Simulation summary

Q: What does HSE03 give for HfSi2C3 in Pmm2?
A: The calculated band gap is 0.9 eV.

Q: What does r2SCAN+U give for rhombohedral InCr2VO6 in #146 (remark: without LO-TO splitting)?
A: The top optical phonon is 659 cm⁻¹.

Q: What does r2SCAN+rVV10 give for a-Ge13S26Se53Te8 (remark: a learned potential made the glass)?
A: The mean Born charge (Ge) is 2.44 e, the mean Born charge (S) is -0.80 e, the mean Born charge (Se) is -0.32 e and the mean Born charge (Te) is 0.79 e.

Q: What does r2SCAN give for tetragonal UPd2Si2 in #139?
A: The net moment is 0.0 μB per atom.

Task: estimate the r2SCAN result for rhombohedral Nb3Mo3Si2 in #155.
Answer: energy of formation -0.4 eV per atom

Q: What does r2SCAN give for tetragonal Ba2CuO2F2 in #139?
A: The net moment is 0.0 μB per atom.

Q: What does r2SCAN+rVV10 with dielectric-dependent hybrid r2SCAN band edges give for tetragonal HgCdTe2(100) [zincblende (110)] on a cubic CdTe(110) substrate, coincidence cell 2 (remark: not checked against measurements)?
A: The valence offset (film less substrate) is 0.33 eV and the conduction offset (film less substrate) is -0.79 eV.

Task: estimate the r2SCAN result for trigonal LaMgAu2Al2 in #164.
Answer: volume 21 Å³ per atom

Task: estimate the r2SCAN+rVV10 with HSE06 band edges result for a Mn atom occupying an As lattice site (MnAs) in monoclinic As2TeSe2 in #12 (Wyckoff position 4i (0.3, 0, 0.86)) (remark: The perfect crystal gains by a distortion that a defect or a carrier set off in another calculation, so it is probably unstable at 0 K, and these numbers are for the undistorted form).
Answer: relaxation energy (electron capture at charge 0) 0.27 eV, mean phonon energy (electron capture at charge 0) 16 meV and lower bound on the Huang Rhys factor (electron capture at charge 0) 17.2

Q: What does r2SCAN give for Y3Ni2Sn3 in Cmcm?
A: The field gradient Vzz (Ni) is 2.14 ×10²¹ V/m², the field gradient's asymmetry (Ni) is 0.93, the quadrupole coupling size (Ni) is 8.39 MHz and the highest NQR line (Ni) is 4.77 MHz.

Q: What does r2SCAN+rVV10 give for the rhombohedral Bi3ScO6 (10-11) surface in #148?
A: The surface energy is 0.6 J/m².

Task: estimate the r2SCAN result for a La2Ni3 contact on Ge(110).
Answer: interface energy -1.67 J/m²

Task: estimate the r2SCAN result for tetragonal Ta2Nb5Ga in #139.
Answer: energy of formation -0.1 eV per atom

Task: estimate the HSE06 result for a chemically disordered alloy of BaSrZnWO6 in #225 (remark: The cell didn't keep the structure that is given, since the atoms of one kind of site moved 0.11 Å together, so its values are those of a distorted form).
Answer: gaps to the conduction edge at other points (Γ) 4.79 eV

Q: What does LDA give for TaPtSe4 in P-3m1 (1 + 1 superlattice)?
A: The volume is 21 Å³ per atom.

Q: What does vdW-DF3-opt2 give for La2S3 in Pnma?
A: The calculated band gap is 0.9 eV.
When La2S3 (phase not stated) is measured, the band gap is 2.91 eV.